Computed values

SnSe2 (Fd-3m), at 300 K
functional: r2SCAN+rVV10
frequency below which heat is carried in 100 nm grains (50%): 45 cm-1
frequency below which heat is carried in 100 nm grains (90%): 139 cm-1

Ge$_6$Mg$_5$O$_{24}$Zn$_7$ (No. 1)
functional: SevenNet-l3i5 (machine-learned potential)
shear modulus (Hill average): 29.54 GPa
Young's modulus (Hill average): 81.00 GPa
highest zone-centre vibration of the computed cell: 757.0 cm⁻¹
energy of mixing from Zn2GeO4 and Mg2GeO4 in the R-3 structure: -2.157 meV/atom
Poisson's ratio (Hill average): 0.371
longitudinal speed of sound in a polycrystal: 6.006 km/s

Na3Mn(BO3)(PO4) (P21/m)
functional: r2SCAN+U
volume: 11.8 Å³ per atom

F$_8$InMoNa$_2$ (No. 65)
functional: HSE
calculated least direct gap: 3.28 eV

Au2InBi (Pmmn)
functional: r²SCAN
volume: 24.0 Å³ per atom

molybdenum sesquioxide (No. 167), (10-14) face
functional: r²SCAN
surface energy: 2.28 J/m²

YMnFeP2 (I-4m2)
functional: r²SCAN
bulk modulus: 91 GPa

wurtzite beryllia, oxygen vacancy defect (Vac$_\text{O}$)
functional: HSE
metastable transition level above valence band (0/-1): 8.57 eV
metastable transition level below conduction band (0/-1): 1.01 eV
metastable transition level above valence band (-1/-2): 8.25 eV
metastable transition level below conduction band (-1/-2): 1.33 eV
metastable transition level above valence band (-2/-3): 8.93 eV
metastable transition level below conduction band (-2/-3): 0.64 eV

Al$_3$Ga$_8$La$_3$ (No. 71)
functional: r²SCAN
resistivity times mean free path along worst axis: 27.8 ×10⁻¹⁶ Ω m²

Cu$_4$Sc$_3$Zr (No. 123), (100) face, top layer a half layer of Cu, then Sc$_3$Zr
functional: r²SCAN
work function: 3.83 eV

phosphenic fluoride (No. 19)
functional: r2SCAN+rVV10
bulk over shear modulus: 1.36
longitudinal sound speed: 4.26 km/s
transverse sound speed: 2.60 km/s
mean sound speed: 2.87 km/s
Debye temperature: 372 K
minimum lattice thermal conductivity: 1.0 W/(m K)

MnO$_6$SbSr$_2$ (No. 87)
functional: r2SCAN+U
net magnetic moment: 0.40 μB per atom